First-principles data

Crystal & Space group & System & Method & Result \\
\hline
beta-GaS & P63/mmc & - & AMSET without the carriers' screening of phonons (r²SCAN's bands fitted to HSE06's, with spin-orbit coupling) & mobility of electrons at 600 K by AMSET 36 cm²/(V s); peak power factor with electrons at 600 K by AMSET 23.8 μW/(cm K²); Seebeck coefficient with 10¹⁹ electrons per cm³ at 600 K by AMSET -424 μV/K; peak figure of merit with electrons at 600 K for an assumed lattice 0.85; mobility of electrons at 600 K by AMSET along the second-best axis 40 cm²/(V s); rate at which polar phonons scatter electrons in the pure crystal at 600 K 91.6 per ps \\
BiGa2S4 & #126 & - & AMSET without the carriers' screening of phonons (r²SCAN's bands fitted to HSE06's, with spin-orbit coupling) & mobility of electrons at 600 K by AMSET 1 cm²/(V s); peak power factor with electrons at 600 K by AMSET 1.1 μW/(cm K²); Seebeck coefficient with 10¹⁹ electrons per cm³ at 600 K by AMSET -480 μV/K; peak figure of merit with electrons at 600 K for an assumed lattice 0.07; mobility of electrons at 600 K by AMSET along the second-best axis 1 cm²/(V s); rate at which polar phonons scatter electrons in the pure crystal at 600 K 401.3 per ps \\
Zn2SnSb2I2 & #115 & temperature: 600, bands: hse06, carriers: electrons, doping: 19 & AMSET without the carriers' screening of phonons (r²SCAN's bands fitted to HSE06's, with spin-orbit coupling) & mobility of electrons at 600 K by AMSET 103 cm²/(V s); mobility of electrons at 600 K by AMSET along the second-best axis 117 cm²/(V s); share of polar phonons in the pure crystal's scattering of electrons at 600 K 95 %; rate at which polar phonons scatter electrons in the pure crystal at 600 K 76.1 per ps; mobility with 10¹⁹ electrons per cm³ at 600 K by AMSET 75 cm²/(V s); conductivity with 10¹⁹ electrons per cm³ at 600 K by AMSET 120 S/cm \\
BiSb3Te6 & #160 & temperature: 600, bands: hse06, carriers: electrons, doping: 19 & AMSET without the carriers' screening of phonons (r²SCAN's bands fitted to HSE06's, with spin-orbit coupling) & mobility of electrons at 600 K by AMSET 110 cm²/(V s); mobility of electrons at 600 K by AMSET along the second-best axis 127 cm²/(V s); share of polar phonons in the pure crystal's scattering of electrons at 600 K 87 %; rate at which polar phonons scatter electrons in the pure crystal at 600 K 66.7 per ps; mobility with 10¹⁹ electrons per cm³ at 600 K by AMSET 105 cm²/(V s); conductivity with 10¹⁹ electrons per cm³ at 600 K by AMSET 351 S/cm \\